{"compound": "NiAlSi", "space_group": "F-43m", "method": "r2SCAN", "minimum plasma frequency over polarization directions [eV]": 7.38, "ratio of the second-largest to the largest principal plasma energy": 1, "solar absorptivity of a planar surface [%]": 34, "T_vis (daylight, 10 nm thick film) [%]": 67, "plasmonic figure of merit −ε′/ε″ at 633 nm": 0.68, "reflectivity at 633 nm [%]": 39}
{"compound": "monoclinic Hf1 N8 Sc5 Ti2", "space_group": "#12", "method": "r2SCAN", "minimum plasma frequency over polarization directions [eV]": 5.23, "ratio of the second-largest to the largest principal plasma energy": 1, "solar absorptivity of a planar surface [%]": 49, "plasmonic figure of merit −ε′/ε″ at 555 nm": 0.00, "reflectivity at 555 nm [%]": 11}
{"compound": "tetragonal B2 Ir2 Rb1", "space_group": "#139", "method": "r2SCAN", "minimum plasma frequency over polarization directions [eV]": 0.75, "ratio of the second-largest to the largest principal plasma energy": 1, "solar absorptivity of a planar surface [%]": 68, "T_vis (daylight, 10 nm thick film) [%]": 51, "plasmonic figure of merit −ε′/ε″ at 633 nm": 0.00, "reflectivity at 633 nm [%]": 29}
{"compound": "tetragonal Sc1 Tb1 Te1", "space_group": "#129", "system": "wavelength: 633, thickness: 10", "method": "PBEsol", "minimum plasma frequency over polarization directions [eV]": 1.62, "ratio of the second-largest to the largest principal plasma energy": 1, "reflectivity at 633 nm [%]": 52, "plasmonic figure of merit −ε′/ε″ at 633 nm": 0.00, "color coordinate L*": 76, "a* (+ red, − green)": -1}
{"compound": "CaTaN2", "space_group": "Fd-3m", "method": "r2SCAN", "minimum plasma frequency over polarization directions [eV]": 4.28, "ratio of the second-largest to the largest principal plasma energy": 1, "solar absorptivity of a planar surface [%]": 50, "T_vis (daylight, 10 nm thick film) [%]": 78, "plasmonic figure of merit −ε′/ε″ at 633 nm": 1.06, "reflectivity at 633 nm [%]": 54}
{"compound": "Ca3YSe3I", "space_group": "Pm-3m", "method": "r²SCAN+rVV10", "minimum plasma frequency over polarization directions [eV]": 4.57, "ratio of the second-largest to the largest principal plasma energy": 1, "solar absorptivity of a planar surface [%]": 48, "T_vis (daylight, 200 nm thick film) [%]": 21, "plasmonic figure of merit −ε′/ε″ at 555 nm": 0.00, "reflectivity at 555 nm [%]": 3}